Compound & Symmetry & Functional & Result \\
\hline
Cs3 F7 Ge1 & #127 & r²SCAN & Cs 5p electron count per atom (filled states) 5.9; band center ε_5p − E$_{VBM}$ of occupied Cs states -5.61 eV; Ge 4s electron count per atom (filled states) 0.5; band center ε_4s − E$_{VBM}$ of occupied Ge states -7.98 eV; Ge 4p electron count per atom (filled states) 0.7; band center ε_4p − E$_{VBM}$ of occupied Ge states -5.15 eV \\
Ge2 H1 N3 & #36 & r²SCAN & H 1s electron count per atom (filled states) 0.4; band center ε_1s − E$_{VBM}$ of occupied H states -5.61 eV \\
Li$_{4}$Pa$_{3}$PuSe$_{8}$ (lithium protactinium plutonium selenide) & #166 & r²SCAN & Pa 6d electron count per atom (filled states) 2.6; Pa 5f electron count per atom (filled states) 1.8; band center ε_5f − E$_{VBM}$ of occupied Pa states -1.12 eV; Pu 6d electron count per atom (filled states) 2.0; Pu 5f electron count per atom (filled states) 5.5; band center ε_5f − E$_{VBM}$ of occupied Pu states -0.89 eV \\
LaAu$_{3}$Si$_{2}$ (lanthanum gold silicide) & #12 & r²SCAN & Si 3p electron count per atom (filled states) 3.1; centroid of the occupied Si 3p PDOS (E$_{F}$ = 0) -3.63 eV \\
argyrodite (Ag$_{8}$GeS$_{6}$) & - & r²SCAN & Ag 4d electron count per atom (filled states) 9.8; band center ε_4d − E$_{VBM}$ of occupied Ag states -3.42 eV; Ge 4s electron count per atom (filled states) 1.2; band center ε_4s − E$_{VBM}$ of occupied Ge states -10.54 eV; Ge 4p electron count per atom (filled states) 2.2; S 3p electron count per atom (filled states) 4.8 \\
Mn7 O48 P12 Ti1 & #1 & r2SCAN+U & Mn 3d electron count per atom (filled states) 4.7; centroid of the occupied Mn 3d PDOS (E$_{F}$ = 0) -4.22 eV; Ti 3d electron count per atom (filled states) 1.9; centroid of the occupied Ti 3d PDOS (E$_{F}$ = 0) -3.99 eV; P 3p electron count per atom (filled states) 1.0; centroid of the occupied P 3p PDOS (E$_{F}$ = 0) -5.14 eV \\
C$_{6}$H$_{15}$AgF$_{6}$N$_{3}$P & #2 & r2SCAN+rVV10 & N 2p electron count per atom (filled states) 4.1; band center ε_2p − E$_{VBM}$ of occupied N states -5.60 eV; H 1s electron count per atom (filled states) 0.6; band center ε_1s − E$_{VBM}$ of occupied H states -6.07 eV; F 2p electron count per atom (filled states) 5.4; band center ε_2p − E$_{VBM}$ of occupied F states -6.11 eV \\
Mn$_{2}$PtSe$_{6}$ (manganese platinum selenide) & #12 & r2SCAN+rVV10 & Mn 3d electron count per atom (filled states) 5.3; band center ε_3d − E$_{VBM}$ of occupied Mn states -3.68 eV; Pt 5d electron count per atom (filled states) 8.4; band center ε_5d − E$_{VBM}$ of occupied Pt states -4.27 eV; Se 4p electron count per atom (filled states) 4.4; band center ε_4p − E$_{VBM}$ of occupied Se states -3.28 eV \\
Ta2O5 & Pbam & r²SCAN & Ta 5d electron count per atom (filled states) 2.3; band center ε_5d − E$_{VBM}$ of occupied Ta states -3.71 eV; O 2p electron count per atom (filled states) 4.9; band center ε_2p − E$_{VBM}$ of occupied O states -2.51 eV \\
Zr3Zn2 & C2/m & r²SCAN & Zr 4d electron count per atom (filled states) 3.4; centroid of the occupied Zr 4d PDOS (E$_{F}$ = 0) -1.55 eV; Zn 3d electron count per atom (filled states) 9.9; centroid of the occupied Zn 3d PDOS (E$_{F}$ = 0) -7.25 eV \\
As1 K1 P2 S6 & #4 & r2SCAN+rVV10 & K 3p electron count per atom (filled states) 6.0; band center ε_3p − E$_{VBM}$ of occupied K states -12.35 eV; As 4s electron count per atom (filled states) 1.9; band center ε_4s − E$_{VBM}$ of occupied As states -9.81 eV; As 4p electron count per atom (filled states) 2.6; P 3p electron count per atom (filled states) 2.9 \\
Ni-Zn-Ga compound Ni$_{3}$Zn$_{2}$Ga & #123 & r²SCAN & Ni 3d electron count per atom (filled states) 9.0; centroid of the occupied Ni 3d PDOS (E$_{F}$ = 0) -2.00 eV; Zn 3d electron count per atom (filled states) 10; centroid of the occupied Zn 3d PDOS (E$_{F}$ = 0) -7.51 eV; Ga 4s electron count per atom (filled states) 1.1; centroid of the occupied Ga 4s PDOS (E$_{F}$ = 0) -7.90 eV \\
LaMgAgGe$_{2}$ (lanthanum magnesium silver germanide) & #119 & r²SCAN & Ge 4s electron count per atom (filled states) 1.5; centroid of the occupied Ge 4s PDOS (E$_{F}$ = 0) -9.03 eV; Ge 4p electron count per atom (filled states) 3.3; centroid of the occupied Ge 4p PDOS (E$_{F}$ = 0) -3.03 eV \\
MnTaNbO$_{6}$ (manganese tantalum niobium oxide) & #18 & r2SCAN+U & O 2p electron count per atom (filled states) 4.9; band center ε_2p − E$_{VBM}$ of occupied O states -3.67 eV \\
F2 I1 Lu1 O3 & #5 & r²SCAN & O 2p electron count per atom (filled states) 4.9; band center ε_2p − E$_{VBM}$ of occupied O states -2.34 eV; F 2p electron count per atom (filled states) 5.6; band center ε_2p − E$_{VBM}$ of occupied F states -2.90 eV \\
NaGdFeH6 & F-43m & r²SCAN & Gd 5d electron count per atom (filled states) 1.9; band center ε_5d − E$_{VBM}$ of occupied Gd states -3.00 eV; Gd 4f electron count per atom (filled states) 7.1; band center ε_4f − E$_{VBM}$ of occupied Gd states -4.33 eV; Fe 3d electron count per atom (filled states) 7.1; band center ε_3d − E$_{VBM}$ of occupied Fe states -0.67 eV \\
Y-Ta-Ga compound YTa$_{2}$Ga$_{4}$ & #139 & r²SCAN & Ga 4p electron count per atom (filled states) 2.2; centroid of the occupied Ga 4p PDOS (E$_{F}$ = 0) -3.31 eV \\
Hf-Ru-Ga compound Hf$_{3}$Ru$_{4}$Ga & #47 & r²SCAN & Ga 4p electron count per atom (filled states) 2.2; centroid of the occupied Ga 4p PDOS (E$_{F}$ = 0) -3.35 eV \\
BiFeF6 & R-3 & r2SCAN+U & F 2p electron count per atom (filled states) 5.7; band center ε_2p − E$_{VBM}$ of occupied F states -2.90 eV \\
VMoPd4 & P4/mmm & r²SCAN & V 3d electron count per atom (filled states) 3.8; centroid of the occupied V 3d PDOS (E$_{F}$ = 0) -1.88 eV; Mo 4d electron count per atom (filled states) 5.1; centroid of the occupied Mo 4d PDOS (E$_{F}$ = 0) -2.76 eV; Pd 4d electron count per atom (filled states) 9.2; centroid of the occupied Pd 4d PDOS (E$_{F}$ = 0) -3.33 eV \\
DyCrB$_{4}$ (dysprosium chromium boride) & #55 & r²SCAN & Dy 5d electron count per atom (filled states) 2.1; centroid of the occupied Dy 5d PDOS (E$_{F}$ = 0) -4.03 eV; Cr 3d electron count per atom (filled states) 4.9; centroid of the occupied Cr 3d PDOS (E$_{F}$ = 0) -2.60 eV; B 2p electron count per atom (filled states) 2.5; centroid of the occupied B 2p PDOS (E$_{F}$ = 0) -4.38 eV \\
FePt5Ga2 & Cmmm & r²SCAN & Fe 3d electron count per atom (filled states) 6.4; centroid of the occupied Fe 3d PDOS (E$_{F}$ = 0) -3.82 eV; Pt 5d electron count per atom (filled states) 9.0; centroid of the occupied Pt 5d PDOS (E$_{F}$ = 0) -3.63 eV; Ga 4s electron count per atom (filled states) 1.3; centroid of the occupied Ga 4s PDOS (E$_{F}$ = 0) -7.12 eV \\
Am1 Bi2 I1 O4 & #123 & r²SCAN & Bi 6s electron count per atom (filled states) 1.7; band center ε_6s − E$_{VBM}$ of occupied Bi states -10.08 eV; Bi 6p electron count per atom (filled states) 1.5; band center ε_6p − E$_{VBM}$ of occupied Bi states -5.11 eV; Am 6d electron count per atom (filled states) 1.1; band center ε_6d − E$_{VBM}$ of occupied Am states -4.73 eV \\
Y-Ni-Ga compound Y$_{4}$Ni$_{3}$Ga & #25 & r²SCAN & Ga 4p electron count per atom (filled states) 2.5; centroid of the occupied Ga 4p PDOS (E$_{F}$ = 0) -2.04 eV \\